Calculated properties

* hexagonal Na₃CuZn₂As₃ (P-62m): r²SCAN+rVV10 volume of the conventional unit cell 191.2 Å³, number of formula units Z 1
* Mg2MnNi3 (R-3m): r²SCAN volume of the conventional unit cell (hexagonal axes, 18 atoms) 246.2 Å³, volume per atom 13.68 Å³
* tetragonal Hf₃ZrC₄ (P4/mmm): PET-MAD-S 1.6 (machine-learned potential) volume of the conventional unit cell 101.3 Å³, number of formula units Z 1
* cubic LiYPtSi (F-43m): r²SCAN volume of the conventional unit cell 266.6 Å³, number of formula units Z 4
* YAlF6 (Fm-3m): BLYP volume of the conventional unit cell (32 atoms) 525.3 Å³
* monoclinic Sn₂GeAs₄ (C2/m): r²SCAN+rVV10 volume of the conventional unit cell 749.0 Å³, number of formula units Z 4
* W2KrS4 (P-6m2): r²SCAN+rVV10 volume of the conventional unit cell (14 atoms) 339.5 Å³
* rock-salt PbSe (Fm-3m): r²SCAN volume of the conventional unit cell (8 atoms) 236.2 Å³
* (H3O)UO2(PO4) (P21): r²SCAN+rVV10 volume of the conventional unit cell 304.1 Å³, number of formula units Z 2
* monoclinic K₃Lu(O₂)₃ (Cm): HSE06 volume of the conventional unit cell (20 atoms) 352.8 Å³
* WGeSi (I4mm): PBE volume of the conventional unit cell 87.33 Å³, number of formula units Z 2, volume per atom 14.55 Å³
* orthorhombic HfTiSiGe (Pmma): WC volume of the conventional unit cell 132.3 Å³, number of formula units Z 2
* cubic KAlF₃ (Fm-3m): r²SCAN volume of the conventional unit cell (Z = 8) 619.2 Å³, volume per atom 15.48 Å³
* orthorhombic Sn₃Si₅ (Amm2): GFN1-xTB (tight binding) volume of the conventional unit cell 396.7 Å³, number of atoms in the cell 16, volume per atom 24.79 Å³
* B11 TiCu: r²SCAN volume of the conventional unit cell (4 atoms) 56.40 Å³
* Rb6AgCl8 (R-3): r²SCAN+rVV10 volume of the conventional unit cell (hexagonal axes, Z = 3) 1418 Å³
* Ga4NP2Sb (Pm): PBEsol volume of the conventional unit cell (8 atoms) 156.1 Å³
* tetragonal TlInClBr (P4mm): LDA volume of the conventional unit cell (4 atoms) 107.5 Å³, volume per atom 26.88 Å³
* CuAu-ordered AlGaAs2 (P-4m2): PBEsol volume of the conventional unit cell 91.23 Å³, number of formula units Z 1
* anti-CdI2-type Ti2O (P-3m1): PBEsol volume of the conventional unit cell (Z = 1) 35.72 Å³, volume per atom 11.91 Å³
* tetragonal LaTiAu₂Zn (I-4m2): PBEsol volume of the conventional unit cell 205.6 Å³, number of atoms in the cell 10
* KTA (KTiO(AsO₄)): PBE volume of the conventional unit cell (Z = 8) 969.0 Å³, volume per atom 15.14 Å³
* trigonal In₂Ga₂Se₃Te (P3m1): r²SCAN+D3(BJ) volume of the conventional unit cell 228.3 Å³, number of atoms in the cell 8
* high-temperature clinoenstatite (MgSiO₃): LDA volume of the conventional unit cell (Z = 8) 419.9 Å³, volume per atom 10.50 Å³
* tetragonal HfTiSi (P4/nmm): r²SCAN volume of the conventional unit cell (6 atoms) 102.6 Å³
* InTiPt6 (P4/mmm): r²SCAN+SOC volume of the conventional unit cell (8 atoms) 124.6 Å³
* Li2RuO3 (C2/m): r²SCAN volume of the conventional unit cell 211.4 Å³, number of formula units Z 4
* hexagonal Co₃Cu (P-6m2): PET-OMat-S (machine-learned potential) volume of the conventional unit cell 44.28 Å³, number of atoms in the cell 4, volume per atom 11.07 Å³
* monoclinic Ba₈Se₃S₄ (C2/m): r²SCAN+rVV10 volume of the conventional unit cell (Z = 2) 1083 Å³, volume per atom 36.10 Å³
* hexagonal WRuSi₂ (P-6m2): LDA volume of the conventional unit cell (4 atoms) 55.84 Å³, volume per atom 13.96 Å³
* orthorhombic CoRhAs₂ (Pmn2₁): r²SCAN+rVV10 volume of the conventional unit cell (8 atoms) 114.7 Å³
* tetragonal ErCu₂Ga₂ (I4/mmm): r²SCAN volume of the conventional unit cell (10 atoms) 165.7 Å³